First-principles data

[r²SCAN] Y3PtZn3 (Imm2, orthorhombic): stiffness coefficient c11 = 84.1 GPa, stiffness coefficient c12 = 54.8 GPa, stiffness coefficient c13 = 55.4 GPa, stiffness coefficient c22 = 115 GPa, stiffness coefficient c23 = 64.3 GPa, stiffness coefficient c33 = 117 GPa
[r²SCAN] Zr2TiSe4 (C2/m, monoclinic): modulus of rigidity = 43.8 GPa, Young's modulus (Y) = 109 GPa, negative ratio of transverse to axial strain = 0.25, mass per unit volume = 5.88 g cm⁻³, bulk modulus under hydrostatic loading = 72.4 GPa, universal elastic anisotropy index = 0.56
[r²SCAN] YBO2Te (Cmc21): modulus of rigidity = 18.3 GPa, Young's modulus (Y) = 48.2 GPa, negative ratio of transverse to axial strain = 0.32, mass per unit volume = 4.05 g cm⁻³, bulk modulus under hydrostatic loading = 39.5 GPa, universal elastic anisotropy index = 18
[r²SCAN+rVV10] SrGa4Te7 (Pmn21, orthorhombic): heat of formation = -0.62 eV atom⁻¹
[HSE06+SOC] Na2SnGe2O6(OH)2 (P-1), holes (remark: The holes are so heavy that they may hop rather than move in bands, which the calculation assumes): Seebeck coefficient S at T = 900 K and doping concentration 1e+18 cm⁻³ = 834 μV K⁻¹, Seebeck coefficient S at T = 900 K and doping concentration 1e+19 cm⁻³ = 636 μV K⁻¹, Seebeck coefficient S at T = 900 K and doping concentration 1e+20 cm⁻³ = 437 μV K⁻¹, Seebeck coefficient S at T = 900 K and doping concentration 1e+21 cm⁻³ = 243 μV K⁻¹
[r²SCAN shifted to the HSE06 gap] NaHgAsO4 (Cmcm, orthorhombic): refractive index at 589 nm for light polarized along a = 1.82, refractive index along the b axis at 589 nm = 1.92, RI at 589 nm (along c) = 2.00
[r²SCAN] PrZn8Ti7F48 (R-3, rhombohedral), (01-12) face: surface energy γ = 0.28 J m⁻²
[r²SCAN] Rh2IrPt (Pmmm, orthorhombic): abs. cross section per particle volume (small sphere in water, 400–700 nm) = 6.7 μm²/μm³, abs. cross section per particle volume (small sphere in water, 700–1350 nm) = 1.4 μm²/μm³
[r²SCAN] ordered Sr3.5Ca0.5PtO6 (R32, rhombohedral) (remark: signs depend on the cell's orientation): nonlinear optical coefficient d11 = 0.46 pm/V
[r²SCAN+U] TaMo2O8 (Cm): first moment of the normalized tantalum partial phonon density of states = 180 cm^-1, first moment of the normalized molybdenum partial phonon density of states = 290 cm^-1, first moment of the normalized oxygen partial phonon density of states = 435 cm^-1
[r²SCAN] ST12 germanium: calculated band gap Eg = 0.72 eV
[rMS-RPBEl] CaCu6Ge2 (P4/mmm, tetragonal) (remark: doubtful: it includes the strain energy of another functional's geometry): heat of formation = -0.17 eV atom⁻¹